r²SCAN+rVV10 predicts that HfO₄Sn (space group #88) has a magnetic moment of 0.00 μB per formula unit.

PBE0 gives monoclinic FOSc a magnetic moment of 0.00 μB per formula unit.

r2SCAN predicts that CFe₂Si₂Tb₂ (space group #12) (remark: other calculations of this phase find no net moment) has a magnetic moment of 12.35 μB per formula unit.

r2SCAN predicts that CN₂Na₂ (space group #12) has a magnetic moment of 0.00 μB per formula unit.